MoCrGa8 [Pm-3m] by DFT (r2SCAN) -> cell volume (10 atoms) 187.1 Å³
chalcopyrite MgSiAs2 by DFT (PBEsol) -> cell volume V (Z = 4) 374.1 Å³, volume per atom 23.38 Å³
AgGaAl5 [P4/mmm] by DFT (PBEsol) -> cell volume V (Z = 1) 122.5 Å³
In3AlN3As [Pm] by DFT-LDA -> cell volume 131.7 Å³, number of atoms in the cell 8
FePd12Sn3 [P4/mmm] by DFT (r2SCAN) -> cell volume (16 atoms) 249.9 Å³
ordered ZnS0.5Se0.5 [P3m1] by Stillinger-Weber (force field) -> volume of the conventional unit cell 170.6 Å³, number of atoms in the cell 8, volume per atom 21.33 Å³
GaAlSe3 [R-3c] by MACE-MPA-0 (machine-learned potential) -> volume of the unit cell (hexagonal axes, 30 atoms) 680.1 Å³
Nb9C6Sb2 [Cm] by DFT (r2SCAN) -> unit cell volume 495.4 Å³, number of formula units Z 2
CuMgPtSb [F-43m] by DFT (r2SCAN) -> cell volume 269.6 Å³, number of atoms in the cell 16
ThSiO4 [I41/amd] by r2SCAN+rVV10 -> volume of the unit cell 321.4 Å³, number of formula units Z 4, volume per atom 13.39 Å³
V3Ag4 [P6/mmm] by OFR2 -> volume of the conventional unit cell 106.3 Å³, number of atoms in the cell 7
SrNiO3 [P-3c1] by r2SCAN+U -> unit-cell volume (Z = 6) 360.0 Å³
SrZn2Ga [R-3m] by HISS -> volume of the unit cell (hexagonal axes, Z = 3) 281.0 Å³
LiSbO2 [P21/c] by DFT (PBE) -> cell volume 252.6 Å³, number of atoms in the cell 16, volume per atom 15.79 Å³
orthorhombic SrCuO2 by MACE-MPA-0 (machine-learned potential) -> cell volume 235.7 Å³, number of formula units Z 4
BaSrZn2Ga2 [P-3m1] by DFT (r2SCAN) -> conventional cell volume 160.5 Å³, number of formula units Z 1